DFT results

r²SCAN+rVV10 run on SnZr2SiO8 (Cmm2) finished: cell volume V = 269.2 Å³, number of formula units Z = 2, volume per atom = 11.22 Å³
PET-OMat-S (machine-learned potential) run on Ag3RhCu6 (Pm) finished: unit cell volume (Z = 1) = 139.8 Å³
PBE run on Lu2FeB4 (Ibam) finished: unit cell volume (28 atoms) = 394.2 Å³, volume per atom = 14.08 Å³
PBEsol run on K2Se5 (C2/m) finished: volume of the unit cell (Z = 2) = 387.4 Å³
r²SCAN run on B2 NiMn finished: unit cell volume = 24.91 Å³, number of formula units Z = 1
r²SCAN run on BaPt2 (P6/mmm) finished: volume of the unit cell (3 atoms) = 77.64 Å³
PET-OMat-S (machine-learned potential) run on Sc2InN3 (C2/m) finished: unit cell volume (24 atoms) = 288.5 Å³
r²SCAN run on CdSnO2 (P4/nmm) finished: cell volume V (8 atoms) = 159.3 Å³
EAM (force field) run on L11 NiCu finished: unit cell volume (hexagonal axes) = 68.44 Å³, number of atoms in the cell = 6, volume per atom = 11.41 Å³
PBEsol run on CaZn3Se4 (P-43m) finished: unit cell volume (8 atoms) = 201.3 Å³
rVV10 run on GeSbTe3 (R3m) finished: volume of the unit cell (hexagonal axes) = 477.1 Å³, number of atoms in the cell = 15
r²SCAN+D4 run on (As4S4)2(SCl2) (P1) finished: unit cell volume (19 atoms) = 516.4 Å³
PBE run on Rb2TlCrSe3 (Ama2) finished: volume of the conventional unit cell (Z = 4) = 1004 Å³
SevenNet-l3i5 (machine-learned potential) run on pentalithium aluminate (P2/m) finished: cell volume (10 atoms) = 81.09 Å³, volume per atom = 8.109 Å³
LDA run on PbSi3 (R3m) finished: cell volume (hexagonal axes) = 279.4 Å³, number of atoms in the cell = 12
r²SCAN run on GaGe3C3N (Pm) finished: unit cell volume (8 atoms) = 94.30 Å³
MACE-MPA-0 (machine-learned potential) run on Nb2Co3Zn2 (R-3m) finished: volume of the unit cell (hexagonal axes, Z = 3) = 300.9 Å³, volume per atom = 14.33 Å³
r²SCAN run on CaYPt2 (Pmn21) finished: unit cell volume = 180.3 Å³, number of formula units Z = 2, volume per atom = 22.54 Å³
MACE-MPA-0 (machine-learned potential) run on hexagonal diamond tin finished: conventional cell volume (4 atoms) = 142.3 Å³
PBE+D3(BJ) run on zirconium ditelluride (Pa-3) finished: unit cell volume = 353.0 Å³, number of atoms in the cell = 12, volume per atom = 29.42 Å³
HSE06 run on K2LiSb (F-43m) finished: conventional cell volume (Z = 4) = 489.3 Å³
rVV10 run on AlB3N4 (Imm2) finished: cell volume (16 atoms) = 164.6 Å³
rev-vdW-DF2 run on 1T-hafnium disulfide (P-3m1) finished: unit-cell volume = 65.87 Å³, number of atoms in the cell = 3
rVV10 run on WCr2O8 (P-3m1) finished: volume of the conventional unit cell (11 atoms) = 153.9 Å³